Computed values

## orthorhombic dibarium silicate in Pnma, No. 62, p-type conduction
HSE06 + spin-orbit coupling results
thermopower S with 1e+18 carriers/cm³ at 600 K: 808 μV K⁻¹
thermopower S with 1e+19 carriers/cm³ at 600 K: 609 μV K⁻¹
thermopower S with 1e+20 carriers/cm³ at 600 K: 411 μV K⁻¹
thermopower S with 1e+21 carriers/cm³ at 600 K: 212 μV K⁻¹

## monoclinic Hf2TeS6 in C2/m, No. 12, p-type conduction
r2SCAN + spin-orbit coupling results
remark: The undoped crystal's own electrons and holes change the coefficient by 10 μV/K or more up to 10¹⁸ per cm³ at 900 K, and the second set's often at heavier doping and lower temperature too. Those values hang on the gap, and on giving electrons and holes the same relaxation time. r2SCAN usually makes a gap too narrow. HSE06 gives these bands a gap of 1.75 eV
thermopower S with 1e+18 carriers/cm³ at 600 K: 692 μV K⁻¹
thermopower S with 1e+19 carriers/cm³ at 600 K: 494 μV K⁻¹
thermopower S with 1e+20 carriers/cm³ at 600 K: 297 μV K⁻¹
thermopower S with 1e+21 carriers/cm³ at 600 K: 107 μV K⁻¹

## Mg3In2F8 in C2/m, holes
HSE06 + spin-orbit coupling results
thermopower S with 1e+18 carriers/cm³ at 600 K: 658 μV K⁻¹
thermopower S with 1e+19 carriers/cm³ at 600 K: 460 μV K⁻¹
thermopower S with 1e+20 carriers/cm³ at 600 K: 264 μV K⁻¹
thermopower S with 1e+21 carriers/cm³ at 600 K: 88 μV K⁻¹

## orthorhombic ordered Mg0.25Cd0.75Te in Amm2, No. 38, free carriers (electrons)
HSE06 + spin-orbit coupling results
thermopower S with 1e+18 carriers/cm³ at 600 K: -318 μV K⁻¹
thermopower S with 1e+19 carriers/cm³ at 600 K: -142 μV K⁻¹
thermopower S with 1e+20 carriers/cm³ at 600 K: -44 μV K⁻¹

## monoclinic Zr2TiNi2Pd2As4 in Pm, No. 6, p-type conduction
HSE06 + spin-orbit coupling results
thermopower S with 1e+18 carriers/cm³ at 600 K: 3 μV K⁻¹
thermopower S with 1e+19 carriers/cm³ at 600 K: 3 μV K⁻¹
thermopower S with 1e+20 carriers/cm³ at 600 K: 13 μV K⁻¹
thermopower S with 1e+21 carriers/cm³ at 600 K: 41 μV K⁻¹

## orthorhombic ordered CdTe0.25Se0.75 in Pmm2, No. 25, p-type conduction
HSE06 + spin-orbit coupling results
thermopower S with 1e+18 carriers/cm³ at 600 K: 565 μV K⁻¹
thermopower S with 1e+19 carriers/cm³ at 600 K: 370 μV K⁻¹
thermopower S with 1e+20 carriers/cm³ at 600 K: 189 μV K⁻¹
thermopower S with 1e+21 carriers/cm³ at 600 K: 56 μV K⁻¹

## monoclinic K2TiHF7 in P21/m, No. 11, free carriers (electrons)
HSE06 + spin-orbit coupling results
remark: The electrons are so heavy that they may hop rather than move in bands, which the calculation assumes
thermopower S with 1e+18 carriers/cm³ at 600 K: -929 μV K⁻¹
thermopower S with 1e+19 carriers/cm³ at 600 K: -731 μV K⁻¹
thermopower S with 1e+20 carriers/cm³ at 600 K: -532 μV K⁻¹
thermopower S with 1e+21 carriers/cm³ at 600 K: -333 μV K⁻¹

## triclinic Li3Ga(BO3)2 in P-1, No. 2, p-type conduction
HSE06 + spin-orbit coupling results
remark: The holes are so heavy that they may hop rather than move in bands, which the calculation assumes
thermopower S with 1e+18 carriers/cm³ at 600 K: 784 μV K⁻¹
thermopower S with 1e+19 carriers/cm³ at 600 K: 586 μV K⁻¹
thermopower S with 1e+20 carriers/cm³ at 600 K: 387 μV K⁻¹
thermopower S with 1e+21 carriers/cm³ at 600 K: 187 μV K⁻¹